First-principles data

| crystal | symmetry | theory | result |
|---|---|---|---|
| ErBi2O4Cl | P4/mmm | r2SCAN+rVV10 | unit cell volume (8 atoms) 130.0 Å³ |
| SmAg6In | Fm-3m | DFT (r2SCAN) | unit cell volume (Z = 4) 625.6 Å³ |
| ordered Sn0.5Ge0.5Se | P4mm | r2SCAN+rVV10 | cell volume V (4 atoms) 104.0 Å³ |
| Bi2CdCoO6 | P1 | r2SCAN+U | conventional cell volume 136.7 Å³; number of atoms in the cell 10 |